First-principles data

Within r²SCAN, Gd3AuO6 in P-1, #2 is found to have a Gd 5d electron count per atom (filled states) of 1.2, a normalized first moment of the occupied Gd 5d projected density of states about the VBM of -2.54 eV, a Gd 4f electron count per atom (filled states) of 7.1, a normalized first moment of the occupied Gd 4f projected density of states about the VBM of -2.32 eV, an Au 5d electron count per atom (filled states) of 8.8 and a normalized first moment of the occupied Au 5d projected density of states about the VBM of -3.88 eV.
Within r²SCAN, Zr6CoSn2 in P-62m is found to have a Sn 5p electron count per atom (filled states) of 3.0 and a tin 5p band centre (filled states only, Fermi level at zero) of -2.66 eV.
La8MgAl2 in Immm, #71 was studied in r²SCAN, where its La 5d electron count per atom (filled states) equals 2.4, its lanthanum 5d band centre (filled states only, Fermi level at zero) equals -1.13 eV, its La 4f electron count per atom (filled states) equals 0.1, its lanthanum 4f band centre (filled states only, Fermi level at zero) equals -0.78 eV, its Al 3p electron count per atom (filled states) equals 2.0 and its aluminum 3p band centre (filled states only, Fermi level at zero) equals -1.41 eV.
TiNb2In in P4/mmm, #123 was studied in r²SCAN, where its Ti 3d electron count per atom (filled states) equals 2.8, its titanium 3d band centre (filled states only, Fermi level at zero) equals -1.32 eV, its Nb 4d electron count per atom (filled states) equals 4.3, its niobium 4d band centre (filled states only, Fermi level at zero) equals -1.73 eV, its In 5s electron count per atom (filled states) equals 1.0 and its indium 5s band centre (filled states only, Fermi level at zero) equals -6.53 eV.
Tl2V3Br8 in C2/m, #12 was studied in r²SCAN+U+rVV10, where its Tl 6s electron count per atom (filled states) equals 2.0, its normalized first moment of the occupied Tl 6s projected density of states about the VBM equals -4.58 eV, its Tl 6p electron count per atom (filled states) equals 0.8, its V 3d electron count per atom (filled states) equals 3.7, its normalized first moment of the occupied V 3d projected density of states about the VBM equals -0.97 eV and its Br 4p electron count per atom (filled states) equals 5.5.
Within r²SCAN, Au2Ge2Bi in I4/mmm is found to have a Bi 6s electron count per atom (filled states) of 2.0, a bismuth 6s band centre (filled states only, Fermi level at zero) of -10.88 eV, a Bi 6p electron count per atom (filled states) of 3.0 and a bismuth 6p band centre (filled states only, Fermi level at zero) of -2.93 eV.
SrEuBr2F2 in P4mm, #99 was studied in r²SCAN+rVV10, where its Eu 5d electron count per atom (filled states) equals 0.8, its normalized first moment of the occupied Eu 5d projected density of states about the VBM equals -6.45 eV, its Eu 4f electron count per atom (filled states) equals 7.0, its normalized first moment of the occupied Eu 4f projected density of states about the VBM equals -0.10 eV, its Br 4p electron count per atom (filled states) equals 5.5 and its normalized first moment of the occupied Br 4p projected density of states about the VBM equals -5.12 eV.
YAsOSe2 in P4/nmm was studied in r²SCAN+rVV10, where its Y 4d electron count per atom (filled states) equals 1.3, its normalized first moment of the occupied Y 4d projected density of states about the VBM equals -3.87 eV, its As 4s electron count per atom (filled states) equals 1.9, its normalized first moment of the occupied As 4s projected density of states about the VBM equals -10.81 eV, its As 4p electron count per atom (filled states) equals 2.4 and its normalized first moment of the occupied As 4p projected density of states about the VBM equals -3.94 eV.
Within r²SCAN, MgMn2Ga2 in P4/mbm, #127 is found to have a Mn 3d electron count per atom (filled states) of 5.7, a manganese 3d band centre (filled states only, Fermi level at zero) of -3.10 eV, a Ga 4s electron count per atom (filled states) of 1.2, a gallium 4s band centre (filled states only, Fermi level at zero) of -7.36 eV, a Ga 4p electron count per atom (filled states) of 2.8 and a gallium 4p band centre (filled states only, Fermi level at zero) of -3.70 eV.
ordered SnTe0.5Se0.5 in R-3m, #166 was studied in r²SCAN+rVV10, where its Sn 5s electron count per atom (filled states) equals 1.9, its tin 5s band centre (filled states only, Fermi level at zero) equals -6.63 eV, its Sn 5p electron count per atom (filled states) equals 1.9, its Te 5s electron count per atom (filled states) equals 1.8, its tellurium 5s band centre (filled states only, Fermi level at zero) equals -11.90 eV and its Te 5p electron count per atom (filled states) equals 4.3.
Pb2Cu(AsO4)2 in C2/m, #12 was studied in r²SCAN+U, where its Pb 6s electron count per atom (filled states) equals 1.9, its normalized first moment of the occupied Pb 6s projected density of states about the VBM equals -5.17 eV, its Pb 6p electron count per atom (filled states) equals 0.8, its normalized first moment of the occupied Pb 6p projected density of states about the VBM equals -2.94 eV, its Cu 3d electron count per atom (filled states) equals 9.2 and its normalized first moment of the occupied Cu 3d projected density of states about the VBM equals -3.42 eV.
Zr2Nb2Pt in I4/mmm, #139 was studied in r²SCAN, where its Zr 4d electron count per atom (filled states) equals 3.0, its zirconium 4d band centre (filled states only, Fermi level at zero) equals -2.08 eV, its Nb 4d electron count per atom (filled states) equals 4.3, its niobium 4d band centre (filled states only, Fermi level at zero) equals -1.52 eV, its Pt 5d electron count per atom (filled states) equals 8.9 and its platinum 5d band centre (filled states only, Fermi level at zero) equals -3.97 eV.
Within r²SCAN, Y3RhIr2Zn3 in P-62m, #189 is found to have an Y 4d electron count per atom (filled states) of 2.2, an yttrium 4d band centre (filled states only, Fermi level at zero) of -2.83 eV, a Rh 4d electron count per atom (filled states) of 8.8, a rhodium 4d band centre (filled states only, Fermi level at zero) of -2.30 eV, an Ir 5d electron count per atom (filled states) of 8.3 and an iridium 5d band centre (filled states only, Fermi level at zero) of -2.51 eV.
Within r²SCAN, Na2ZrMo3O12 in C2/c is found to have a Zr 4d electron count per atom (filled states) of 1.7, a normalized first moment of the occupied Zr 4d projected density of states about the VBM of -3.57 eV, a Mo 4d electron count per atom (filled states) of 3.4, a normalized first moment of the occupied Mo 4d projected density of states about the VBM of -3.93 eV, an O 2p electron count per atom (filled states) of 4.8 and a normalized first moment of the occupied O 2p projected density of states about the VBM of -2.27 eV.
Fe4GaGe3 in R3 was studied in r²SCAN, where its Fe 3d electron count per atom (filled states) equals 6.9, its iron 3d band centre (filled states only, Fermi level at zero) equals -2.59 eV, its Ga 4s electron count per atom (filled states) equals 1.2, its gallium 4s band centre (filled states only, Fermi level at zero) equals -7.19 eV, its Ga 4p electron count per atom (filled states) equals 2.4 and its gallium 4p band centre (filled states only, Fermi level at zero) equals -4.63 eV.
Within r²SCAN, La2Au4SnSb in P-3m1 is found to have a Sn 5s electron count per atom (filled states) of 1.5, a tin 5s band centre (filled states only, Fermi level at zero) of -7.20 eV, a Sn 5p electron count per atom (filled states) of 3.0, a tin 5p band centre (filled states only, Fermi level at zero) of -2.51 eV, a Sb 5s electron count per atom (filled states) of 1.7 and an antimony 5s band centre (filled states only, Fermi level at zero) of -9.31 eV.
C7H7N3OS in P-1, #2 was studied in r²SCAN+rVV10, where its N 2p electron count per atom (filled states) equals 3.4, its normalized first moment of the occupied N 2p projected density of states about the VBM equals -4.50 eV, its S 3p electron count per atom (filled states) equals 3.8 and its normalized first moment of the occupied S 3p projected density of states about the VBM equals -3.58 eV.
Sc4Cu2In5 in P2/m, #10 was studied in r²SCAN, where its Sc 3d electron count per atom (filled states) equals 1.9, its scandium 3d band centre (filled states only, Fermi level at zero) equals -1.75 eV, its Cu 3d electron count per atom (filled states) equals 9.6, its copper 3d band centre (filled states only, Fermi level at zero) equals -3.61 eV, its In 5s electron count per atom (filled states) equals 1.2 and its indium 5s band centre (filled states only, Fermi level at zero) equals -5.71 eV.
C12H12Cl4Cu2N6 in C2/c, #15 was studied in r²SCAN+rVV10, where its Cu 3d electron count per atom (filled states) equals 9.3, its normalized first moment of the occupied Cu 3d projected density of states about the VBM equals -2.30 eV, its C 2p electron count per atom (filled states) equals 2.6, its normalized first moment of the occupied C 2p projected density of states about the VBM equals -5.65 eV, its N 2p electron count per atom (filled states) equals 3.7 and its normalized first moment of the occupied N 2p projected density of states about the VBM equals -5.60 eV.
MnAm2SbO7 in Imma was studied in r²SCAN+U, where its Mn 3d electron count per atom (filled states) equals 4.9, its manganese 3d band centre (filled states only, Fermi level at zero) equals -3.83 eV, its Am 6d electron count per atom (filled states) equals 1.1, its americium 6d band centre (filled states only, Fermi level at zero) equals -4.82 eV, its Am 5f electron count per atom (filled states) equals 6.2 and its americium 5f band centre (filled states only, Fermi level at zero) equals -1.04 eV.
Within r²SCAN+rVV10, Ba4AuTe3 in Pmmm is found to have a Te 5p electron count per atom (filled states) of 5.4 and a tellurium 5p band centre (filled states only, Fermi level at zero) of -3.04 eV.
Within r²SCAN, LaPdF6 in P-1, #2 is found to have a F 2p electron count per atom (filled states) of 5.5 and a normalized first moment of the occupied F 2p projected density of states about the VBM of -3.39 eV.
Within r²SCAN+rVV10, PdSe2Br6 in P-1 is found to have a Pd 4d electron count per atom (filled states) of 8.9, a normalized first moment of the occupied Pd 4d projected density of states about the VBM of -2.02 eV, a Se 4p electron count per atom (filled states) of 3.6, a Br 4p electron count per atom (filled states) of 5.2 and a normalized first moment of the occupied Br 4p projected density of states about the VBM of -2.23 eV.
LaPt4Bi12 in Im-3 was studied in r²SCAN+rVV10, where its La 5d electron count per atom (filled states) equals 2.0, its lanthanum 5d band centre (filled states only, Fermi level at zero) equals -2.35 eV, its La 4f electron count per atom (filled states) equals 0.2, its lanthanum 4f band centre (filled states only, Fermi level at zero) equals -1.22 eV, its Pt 5d electron count per atom (filled states) equals 9.0 and its platinum 5d band centre (filled states only, Fermi level at zero) equals -3.70 eV.
Within r²SCAN, Zr2NiPtCu2In2 in P-4m2 is found to have a Cu 3d electron count per atom (filled states) of 9.7, a copper 3d band centre (filled states only, Fermi level at zero) of -3.22 eV, an In 5s electron count per atom (filled states) of 1.2, an indium 5s band centre (filled states only, Fermi level at zero) of -6.64 eV, an In 5p electron count per atom (filled states) of 2.7 and an indium 5p band centre (filled states only, Fermi level at zero) of -3.18 eV.
Within r²SCAN, Hf2Ru3In in P4/mmm, #123 is found to have an In 5p electron count per atom (filled states) of 2.1 and an indium 5p band centre (filled states only, Fermi level at zero) of -3.38 eV.
Co2Zn in C2/m, #12 was studied in r²SCAN, where its Co 3d electron count per atom (filled states) equals 7.9, its cobalt 3d band centre (filled states only, Fermi level at zero) equals -2.55 eV, its Zn 3d electron count per atom (filled states) equals 10 and its zinc 3d band centre (filled states only, Fermi level at zero) equals -7.75 eV.
Within r²SCAN+rVV10, C18H10N2O in P-1 is found to have a C 2p electron count per atom (filled states) of 2.7, a normalized first moment of the occupied C 2p projected density of states about the VBM of -5.02 eV, a H 1s electron count per atom (filled states) of 0.7, a normalized first moment of the occupied H 1s projected density of states about the VBM of -5.93 eV, an O 2p electron count per atom (filled states) of 3.8 and a normalized first moment of the occupied O 2p projected density of states about the VBM of -5.90 eV.
Within r²SCAN, Y2Pd2Sn in C2/c, #15 is found to have a Sn 5p electron count per atom (filled states) of 3.1 and a tin 5p band centre (filled states only, Fermi level at zero) of -2.82 eV.
Sc3IrGaAl2Ge2 in Amm2, #38 was studied in r²SCAN, where its Sc 3d electron count per atom (filled states) equals 1.9, its scandium 3d band centre (filled states only, Fermi level at zero) equals -2.52 eV, its Ir 5d electron count per atom (filled states) equals 8.1, its iridium 5d band centre (filled states only, Fermi level at zero) equals -3.51 eV, its Ga 4s electron count per atom (filled states) equals 1.1 and its gallium 4s band centre (filled states only, Fermi level at zero) equals -7.66 eV.
Na3ScSi2O7 in Pnma, #62 was studied in r²SCAN, where its Sc 3d electron count per atom (filled states) equals 1.2, its normalized first moment of the occupied Sc 3d projected density of states about the VBM equals -2.78 eV, its Si 3p electron count per atom (filled states) equals 0.9, its normalized first moment of the occupied Si 3p projected density of states about the VBM equals -3.81 eV, its O 2p electron count per atom (filled states) equals 5.2 and its normalized first moment of the occupied O 2p projected density of states about the VBM equals -2.22 eV.
ordered Sc3Ga0.5Al0.5 in P4/mmm, #123 was studied in r²SCAN, where its Sc 3d electron count per atom (filled states) equals 1.9, its scandium 3d band centre (filled states only, Fermi level at zero) equals -1.11 eV, its Ga 4s electron count per atom (filled states) equals 1.3, its gallium 4s band centre (filled states only, Fermi level at zero) equals -6.38 eV, its Ga 4p electron count per atom (filled states) equals 2.9 and its gallium 4p band centre (filled states only, Fermi level at zero) equals -1.90 eV.